Simulation summary

compound & symmetry & system & functional & net magnetic moment [μB per atom] \\
\hline
tetragonal N$_{3}$Na & I4/mcm & - & DFT-r2SCAN & 0.00 \\
Gd2Mn2Ni5Cu3 & Cmcm & - & DFT-r2SCAN & 0.50 \\
rhombohedral Sb$_{3}$Se$_{2}$ & R-3m & - & r2SCAN+rVV10 & 0.00 \\
tetragonal BiLaSr & P4/nmm & - & r2SCAN+rVV10 & 0.03 \\
cubic OTaTi$_{3}$ & Pm-3m & - & DFT-r2SCAN & 0.00 \\
La3Sb2O & Pnma & - & r2SCAN+rVV10 & 0.04 \\
trigonal Hf$_{2}$S$_{2}$Se$_{4}$V & P-3m1 & +1.6% strain along the [0001] axis, no transverse cell relaxation & r2SCAN+D3(BJ) & 0.12 \\
rhombohedral NiS$_{2}$Te & R-3m & - & DFT-r2SCAN & 0.00 \\